At the PBEsol level, Si: the Si(001) surface with 1 As, 1 P, 1 Si and 2 H added, structure b76b90 shows a net change in energy since the start of -0.80 eV.